{"formula": "C19H12CoN4O4", "sg": "Cc", "xc": "r2SCAN+rVV10", "average atomic basin volume of cobalt from Bader analysis [Å3]": 10.2, "average atomic basin volume of carbon from Bader analysis [Å3]": 9.8, "average atomic basin volume of oxygen from Bader analysis [Å3]": 17.0, "average atomic basin volume of nitrogen from Bader analysis [Å3]": 12.2, "average atomic basin volume of hydrogen from Bader analysis [Å3]": 5.8}
{"formula": "MgGa6", "sg": "P4/mmm", "xc": "r²SCAN", "lightness (L*)": 94, "a*": 0.00, "CIELAB b*": -1, "colour coordinate C* (CIELAB)": 1}